DFT results

r2SCAN gives ScVRu<sub>2</sub> [#123] a volume of 14.8 Å3/atom. r2SCAN predicts that ScZrAl<sub>2</sub> [#47] has a DOS at the Fermi level of 0.66 per eV per atom. r2SCAN predicts that Sc2Co5GaB2 [P4/mbm] has a net magnetic moment μ of 0.00 Bohr magnetons per atom. r2SCAN predicts that CaHf<sub>2</sub>Pt<sub>2</sub> [#139] has a real part of the dielectric constant at a wavelength of 633 nm of -1.8 and an imaginary relative permittivity (2nk) at 633 nm of 11. LDA predicts that ZnNi<sub>2</sub>In [#194] (remark: doubtful: it includes the strain energy of another functional's geometry) has a ΔE<sub>f</sub> of -0.18 eV/atom. r2SCAN+rVV10 and r2SCAN predicts that MgCdTe2 [Cm] has a maximum TSM electromechanical coupling k² of 1.1 %, a largest effective transverse piezoelectric coefficient of a clamped film of 0.14 C/m² and a largest energy harvesting figure of merit e<sub>31</sub>,f²/ε of 0.3 GPa. HSE06 with spin–orbit coupling gives electrons in Mg6Bi2AsN [Fm-3m] a Seebeck coefficient α for a doping density of 1e+18/cm³ at 600 K of -231 μV/K, a Seebeck coefficient α for a doping density of 1e+19/cm³ at 600 K of -159 μV/K and a Seebeck coefficient α for a doping density of 1e+20/cm³ at 600 K of -141 μV/K. r2SCAN gives MgZr<sub>4</sub>(PO<sub>4</sub>)<sub>6</sub> [#7] a P–O nearest-neighbor distance of 1.51 angstrom, a Mg–O nearest-neighbor distance of 1.99 angstrom and a Zr–O nearest-neighbor distance of 1.99 angstrom. r2SCAN predicts that a neutral selenium vacancy (V<sub>Se</sub>) in kesterite Ag<sub>2</sub>ZnSiSe<sub>4</sub> (Se-rich conditions) has a defect formation enthalpy ΔH<sub>f</sub> of 2.32 eV. r2SCAN+U predicts that Tutton's salt Tl<sub>2</sub>Co(SO<sub>4</sub>)<sub>2</sub>·6H<sub>2</sub>O has a magnitude of m<sub>s</sub>(Co) with SOC of 2.64 Bohr magnetons and a net spin magnetisation including spin-orbit coupling of 3.00 μB per formula unit. HSE06 with spin–orbit coupling gives free holes in Al<sub>2</sub>SnO<sub>4</sub> [#40] a Seebeck coefficient α for a doping density of 1e+18/cm³ at 300 K of 706 μV/K, a Seebeck coefficient α for a doping density of 1e+19/cm³ at 300 K of 508 μV/K, a Seebeck coefficient α for a doping density of 1e+20/cm³ at 300 K of 313 μV/K and a Seebeck coefficient α for a doping density of 1e+21/cm³ at 300 K of 139 μV/K. MS-B86bl predicts that TaW4 [I4/m] (remark: doubtful: it includes the strain energy of another functional's geometry) has a ΔE<sub>f</sub> of -0.08 eV/atom. r2SCAN with HSE06 band edges gives phosphorus on the silicon site (P<sub>Si</sub>) in silicon triboride [#74] (8i site at (0.23, 0.25, 0.56), under the growth conditions most favorable for the defect) (remark: further charges may be stable) a midgap formation energy of 1.24 eV. r2SCAN predicts that RuIr<sub>8</sub> [#139] has a D<sub>calc</sub> of 21.44 g/cm3, an energy above the lowest-energy combination of other phases of -6 meV per atom, a cohesive energy (E<sub>coh</sub>) of 7.04 eV/atom and a DOS at the Fermi level of 0.72 per eV per atom. r2SCAN gives iron trialuminide [#136] (absolute temperature 300 K) a lattice thermal conductivity κ<sub>L</sub> in the a direction of 9.5 W/mK, a κ<sub>lat</sub> (b axis) of 9.5 W/mK and a κ<sub>L</sub>,c of 7.3 W/mK. In experiments on FeAl3 (C2/m), the thermal conductivity is 7.95 W/(m K) (thin reaction layer between steel and cast Al). MS1 gives TiAu<sub>4</sub> [#87] (remark: doubtful: the average over energy may be far from the value at the Fermi level itself, and can even change the other way) an electronic density of states near the Fermi level (within about 0.4 eV) of 0.645 states/eV per atom. r2SCAN+rVV10 shifted to the HSE06 gap predicts that SnSeS [#12] has a refractive index in the long-wavelength limit of 2.77, an electronic part of the relative permittivity (ε<sub>el</sub>) of 7.66, a refractive index n (λ = 589 nm) of 3.04, a long-wavelength refractive-index anisotropy of 0.179, a Δn(589 nm) of 0.220 and a lowest photon energy with direct absorption coefficient α<sub>dir</sub> ≥ 1 μm⁻¹ of 1.97 eV. r2SCAN predicts that magnesium tantalate [#31] has an upper limit of the energy barrier to polarisation reversal of 86.5 meV per atom, a polar well depth ΔE per atom (upper bound) of 86.5 meV per atom, an upper limit of the intrinsic coercive field of 121 MV/cm and an E<sub>nonpolar</sub> − E<sub>polar</sub> of 86.5 meV per atom. r2SCAN gives Cu<sub>2</sub>MnSb [#123] a DOS at the Fermi level of 0.42 per eV per atom. r2SCAN gives ordered Mg<sub>0.25</sub>Zn<sub>0.75</sub>Se [#121] a piezoelectric stress coefficient e<sub>33</sub> maximized over crystal orientation of 0.08 C/m², a highest longitudinal piezoelectric charge constant d of 1.1 pC/N, a largest piezoelectric shear constant d of 1.9 pC/N, an absolute value of the hydrostatic piezoelectric charge coefficient of 0.0 pC/N, a largest longitudinal piezoelectric voltage constant of 14.2 mV m/N and a maximum thickness-mode electromechanical coupling coefficient k_t² of 0.1 %. r2SCAN predicts that BaAl<sub>4</sub>S<sub>7</sub> [#31] has a maximum TSM electromechanical coupling k² of 2.1 %, a largest effective transverse piezoelectric coefficient of a clamped film of 0.34 C/m² and a largest energy harvesting figure of merit e<sub>31</sub>,f²/ε of 1.0 GPa. HSE06 predicts that Rb3Fe2Cl9 [P-3m1] has a calculated band gap E<sub>g</sub> of 3.01 eV. PBEsol gives K<sub>2</sub>ZrTiO<sub>6</sub> [#10] (periodic 2/2 multilayer) a conduction-band effective mass of 1.46 mₑ. r2SCAN gives Hf<sub>5</sub>AlSn<sub>2</sub> [#140] (remark: metallic, and in good metals electrons carry most of the heat) a B/G ratio of 2.13, a longitudinal speed of sound of 4.18 km/s, a v<sub>t</sub> of 2.25 km/s, a Debye sound velocity v<sub>D</sub> of 2.51 km/s, a Debye temperature T<sub>D</sub> of 271 K and a lower limit of lattice thermal conductivity of 0.63 W/mK. CCSD(T) embedded in RPA+ predicts that diffusion of interstitial manganese in bixbyite indium oxide (+3 charge state, unpaired electrons: 4) (remark: r2SCAN's barrier changed by +0.40 eV from the smaller supercell to the larger, so it may not be converged in the cell's size; r2SCAN's value in the smaller cell, where this and the later corrections are taken, differs from the larger cell's by 0.40 eV; this method missed its lab check) has a migration energy barrier for 3D percolation of 0.77 eV. HSE06 gives an antimony vacancy (V<sub>Sb</sub>) in CdGaSbS [#160] (remark: further charges may be stable) a transition level ε(+/−) measured from the VBM of 0.43 eV and a transition level ε(+/−) measured down from the CBM of 0.48 eV. r2SCAN+rVV10 with HSE06 band edges predicts that AlN(0001)B (P6<sub>3</sub>mc) with a CoSn<sub>2</sub>(100) (I4/mcm) overlayer, lattice match 2 (remark: this method failed a lab check: a barrier's change between two metals on one substrate) has a Φ<sub>Bn</sub> of 2.69 eV and a Φ<sub>Bp</sub> of 2.95 eV. r2SCAN+rVV10 predicts that ordered Sr<sub>0.75</sub>Ca<sub>0.25</sub>S [#65] has a hydrostatic pressure coefficient of the energy gap of -38.0 meV/GPa, a calculated volumetric deformation potential of the energy gap of 2.14 eV, a calculated derivative of the smallest direct gap with respect to ln V of 2.14 eV and an incompressibility K of 56.2 GPa. r2SCAN with HSE06 band edges gives interstitial H in BaCuSi2P3 [P21/m] (in the growth that favours it most) (remark: further charges may be stable) an E<sub>f</sub>(q = +1, E<sub>F</sub> = E<sub>VBM</sub>) of 0.88 eV and an E<sub>f</sub>(q = -1, E<sub>F</sub> = E<sub>VBM</sub>) of 2.71 eV. HSE06 gives MgAsS3 [C2/m] a calculated minimum direct energy gap of 3.21 eV and a calculated band gap with SOC of 3.17 eV. r2SCAN predicts that Nb<sub>2</sub>Rh<sub>2</sub>B<sub>3</sub> [#7] has a D<sub>calc</sub> of 8.89 g/cm3, an energy above the lowest-energy combination of other phases of 12 meV per atom, a cohesive energy (E<sub>coh</sub>) of 6.72 eV/atom and a DOS at the Fermi level of 0.27 per eV per atom. r2SCAN predicts that FeSeS [Pmn21] has a one-dimensional r.m.s. amplitude of vibration of iron atoms at 0 K of 0.035 angstrom, a one-dimensional r.m.s. amplitude of vibration of selenium atoms at 0 K of 0.034 angstrom and a one-dimensional r.m.s. amplitude of vibration of sulfur atoms at 0 K of 0.042 angstrom.